First-principles data

Sr3Ca4Ag4 (Immm) / r²SCAN / energy above the hull (EAH) 42 meV atom⁻¹ / atomisation energy per atom 2.49 eV atom⁻¹ / D(E_F) 0.72 per eV per atom / unrenormalised electronic heat capacity coefficient 18.8 mJ/(mol K²) / ρ 3.90 g/cc
GdFe6Sn6 (Cmcm) / r²SCAN / energy above the hull (EAH) 69 meV atom⁻¹ / atomisation energy per atom 4.04 eV atom⁻¹ / D(E_F) 0.40 per eV per atom / unrenormalised electronic heat capacity coefficient 12.2 mJ/(mol K²) / ρ 8.69 g/cc / formation energy with SOC -0.073 eV atom⁻¹